Within rev-vdW-DF2, ordered ZnS0.5Te0.5 (P-4m2) is found to have a volume of the unit cell (4 atoms) of 98.27 Å³.

Within r2SCAN+rVV10, Mo3Se2S4 (P3m1) is found to have a volume of the unit cell (Z = 1) of 175.2 Å³ and a volume per atom of 19.47 Å³.

Within PET-OMat-S (machine-learned potential), PbHgSSe (Pmm2) is found to have a volume of the unit cell (4 atoms) of 114.1 Å³.

Within GFN1-xTB (tight binding), ordered Si0.5Sn0.5 (R3m) is found to have a volume of the unit cell (hexagonal axes, 30 atoms) of 823.6 Å³.

Tc2Ga3Si (P4mm) was studied in r²SCAN, where its volume of the unit cell equals 83.88 Å³ and its number of atoms in the cell equals 6.

rutile NbO2 was studied in revPBE, where its volume of the unit cell (6 atoms) equals 72.84 Å³.

InSiO3 (P-31m) was studied in r²SCAN, where its volume of the unit cell equals 135.0 Å³ and its number of atoms in the cell equals 10.

MoSSe (P-3m1) was studied in LDA, where its volume of the unit cell (Z = 2) equals 108.7 Å³.

Cd3In3P3Se2S (Cm) was studied in MACE-MPA-0 (machine-learned potential), where its volume of the unit cell equals 656.6 Å³, its number of atoms in the cell equals 24 and its volume per atom equals 27.36 Å³.

Within r2SCAN+SOC, YZnBC (P4/nmm) is found to have a volume of the unit cell of 105.9 Å³ and a number of atoms in the cell of 8.

Within MACE-MPA-0 (machine-learned potential), CuNi2O3 (C2/m) is found to have a volume of the unit cell (24 atoms) of 229.1 Å³.

Within HSE, BaSr3Sb2O (I4mm) is found to have a volume of the unit cell of 448.0 Å³ and a number of atoms in the cell of 14.